Computed values

| Crystal | Space group | Functional | Remark | Result |
|---|---|---|---|---|
| rhombohedral InScO₃ | No. 167 | r²SCAN | - | conventional cell volume (hexagonal axes) 369.6 Å³; number of formula units Z 6; volume per atom 12.32 Å³ |
| tetragonal PoGa₂Se₄ | No. 87 | GGA-PBEsol | - | conventional cell volume 362.2 Å³; number of atoms in the cell 14 |
| monoclinic InAlS₃ | No. 8 | PBE+D3(BJ) | - | conventional cell volume 206.1 Å³; number of formula units Z 2 |
| monoclinic Na₃Cr₂Ti₃O₁₀ | No. 10 | r2SCAN+U | - | conventional cell volume (Z = 1) 201.6 Å³ |
| Cr2B3 | Cmcm | r²SCAN | - | conventional cell volume (20 atoms) 159.2 Å³ |
| Pt2Mo-type VNi₂ | - | MEAM (force field) | doubtful: it relaxed to a cell whose proportions differ from the given one's by over 8% | conventional cell volume 72.85 Å³; number of atoms in the cell 6; volume per atom 12.14 Å³ |
| rhombohedral Ge₄Se₃S | No. 160 | r2SCAN+rVV10 | - | conventional cell volume (hexagonal axes) 535.9 Å³; number of formula units Z 3 |
| cubic Zr₃Ir | No. 223 | GGA-PBE | - | conventional cell volume 158.9 Å³; number of atoms in the cell 8 |
| rhombohedral HgHfI₆ | No. 148 | GGA-PBEsol | - | conventional cell volume (hexagonal axes, Z = 3) 872.9 Å³ |
| monoclinic Ta₅Ru | No. 12 | GGA-PBEsol | - | conventional cell volume 201.6 Å³; number of atoms in the cell 12 |
| trigonal InGaTe₂ | No. 156 | rev-vdW-DF2 | - | conventional cell volume (8 atoms) 266.2 Å³; volume per atom 33.28 Å³ |
| orthorhombic GdPt | No. 62 | LAK | - | conventional cell volume 190.6 Å³; number of formula units Z 4; volume per atom 23.82 Å³ |
| Ir7Pt9BeSi7 | R3m | r²SCAN | - | conventional cell volume (hexagonal axes, 72 atoms) 1066 Å³ |
| tetragonal Ca₂Pd₅Bi | No. 107 | r²SCAN | - | conventional cell volume (Z = 2) 302.9 Å³ |
| tetragonal LaCoBe | No. 129 | r²SCAN | - | conventional cell volume 107.6 Å³; number of formula units Z 2 |
| orthorhombic Mo₅RuPtAl | No. 25 | r²SCAN | - | conventional cell volume (8 atoms) 120.7 Å³ |